Calculated properties

Crystal; Symmetry; Case; Theory; Remark; Result
SV2; P4/nmm; -; r²SCAN+rVV10; -; "shear modulus 62.3 GPa; Young's modulus 149 GPa; Poisson ratio 0.19; density 5.20 g/cm³; hydrostatic bulk modulus 57.8 GPa; universal anisotropy index 3.7"
CTaZr; C2/m; -; DFT-r2SCAN; -; "colour CIELAB (L*) 74; colour CIELAB (a*) 0.00; colour CIELAB (b*) 7; colour CIELAB (C*) 7"
AsIrY; P-62m; -; DFT-r2SCAN; metallic, and in good metals electrons carry most of the heat; "bulk over shear modulus 2.38; longitudinal sound speed 4.71 km/s; transverse sound speed 2.44 km/s; mean sound speed 2.74 km/s; Debye temperature 309 K; minimum lattice thermal conductivity 0.77 W/(m K)"
HgAs2O6; P-31m; -; DFT-HSE06; -; "electronic permittivity 3.99; refractive index 2.00; birefringence 0.071; reflectance below the gap 0.111; electronic polarisability 12.3 Å³ per formula unit"
Mo2Se2TaTe4; P3m1; -; DFT-HSE06; -; density of states within about 0.2 eV of the Fermi level 0.366 states/eV per atom
HfPt4ScSi2; Amm2; -; vdW-DF3-opt2; -; volume 15.9 Å³ per atom
Al3Cu; Pm-3n; -; DFT (LDA); -; calculated band gap 0.00 eV
scheelite-type GeHfO4; -; Sb at the Ge position (Sb_Ge); DFT-HSE06; further charges may be stable; "transition level above valence band (+1/-1) 4.20 eV; transition level below conduction band (+1/-1) 2.05 eV"
Nd3CuSnS7; P63; (0001) surface, ending in half a plane of S over Cu; DFT-r2SCAN; -; work function 5.26 eV
CuPdZn6; C2/m; -; DFT-r2SCAN; -; "absorption of a small sphere in water (400 to 700 nm) 15 μm²/μm³; absorption of a small sphere in water (700 to 1350 nm) 3.0 μm²/μm³"
AlCoMn; P4/nmm; -; DFT-PBEsol; -; "elastic constant C13 166.2 GPa; elastic constant C33 265.4 GPa; elastic constant C44 174.8 GPa; largest spin moment on one atom 1.396 μB; Poisson's ratio (Hill average) 0.253; longitudinal speed of sound in a polycrystal 7.287 km/s"
CdGeRb; P21/c; (100) facet; DFT-r2SCAN; -; surface energy 0.19 J/m²